At the r²SCAN+rVV10 level, Ca8BiSb5 (space group I-4) shows a Fermi-level density of states g(E_F) in the presence of SOC of 0.49 per eV per atom. According to r2SCAN meta-GGA, CoPt9In2 (space group P4/mmm) has a Fermi-level density of states g(E_F) in the presence of SOC of 0.74 per eV per atom. At the r2SCAN meta-GGA level, Zr2CuAuIn2 (space group Pm) shows a Fermi-level density of states g(E_F) in the presence of SOC of 0.03 per eV per atom. According to r2SCAN meta-GGA, TiW3P4 (space group Pm) has a Fermi-level density of states g(E_F) in the presence of SOC of 0.50 per eV per atom and a spin-orbit-corrected cohesive energy E_coh of 5.72 eV/atom. At the r2SCAN meta-GGA level, U2FeAl20 (space group I-42m) shows a Fermi-level density of states g(E_F) in the presence of SOC of 0.49 per eV per atom. According to r2SCAN meta-GGA, SrNi2Pt3 (space group P6/mmm) has a Fermi-level density of states g(E_F) in the presence of SOC of 0.61 per eV per atom. At the r2SCAN meta-GGA level, Ta7Nb3 (space group P21/m) shows a Fermi-level density of states g(E_F) in the presence of SOC of 1.26 per eV per atom and a spin-orbit-corrected cohesive energy E_coh of 7.17 eV/atom. At the r2SCAN meta-GGA level, Ti8C3Sb2N3 (space group P-3m1) shows a Fermi-level density of states g(E_F) in the presence of SOC of 0.52 per eV per atom.